Computed values

Cu4MoO5 (Cm) by PET-MAD, harmonic, at constant volume, on a structure that the potential relaxed and DFT didn't -> harmonic heat capacity at 298 K by a learned potential 195 J/(mol K)
TaRuCoAl (F-43m) by PBEsol+DMFT -> Sommerfeld constant 16.396 mJ/(mol K²)
Hf–Ti–La–O glass (22.3 at.% Hf, 6.5 at.% Ti, 5.5 at.% La and 65.8 at.% O) by r2SCAN+rVV10 (remark: a learned potential made the glass) -> S_vib at T = 300 K 2.49 k_B per atom, zero-point energy 66.5 meV/atom
BiTiSe2 (C2/c) by r²SCAN -> convex hull distance ΔE_hull 69 meV/atom, atomization energy per atom 3.91 eV per atom, electronic density of states at the Fermi level N(E_F) 0.46 per eV per atom, γ_band 4.32 mJ/(mol K²), crystal density 6.92 g/cm³, formation energy with SOC -0.910 eV per atom
V2Pt3 (I4/mmm) by PBEsol+DMFT -> Sommerfeld constant 11.285 mJ/(mol K²)
Hf2CrNi (P4/mmm), in the Hf2CrPt lattice by PBEsol+DMFT -> Sommerfeld constant 24.344 mJ/(mol K²)
Sr3ScHf2O9 (P-3m1) by r²SCAN -> convex hull distance ΔE_hull 84 meV/atom, atomization energy per atom 6.59 eV per atom, electronic density of states at the Fermi level N(E_F) 0.32 per eV per atom, γ_band 11.4 mJ/(mol K²), crystal density 6.42 g/cm³, formation energy with SOC -3.410 eV per atom
YAl2Ge2 (P-3m1) by r²SCAN -> convex hull distance ΔE_hull 0.0 meV/atom, atomization energy per atom 4.30 eV per atom, electronic density of states at the Fermi level N(E_F) 0.29 per eV per atom, γ_band 3.45 mJ/(mol K²), crystal density 4.63 g/cm³